{"compound": "Lu2BaF8", "space_group": "C2/m", "method": "DFT-r2SCAN", "formation energy [eV/atom]": -4.4}
{"compound": "Ag2UO4", "space_group": "Cmmm", "method": "DFT-r2SCAN", "formation energy [eV/atom]": -1.8}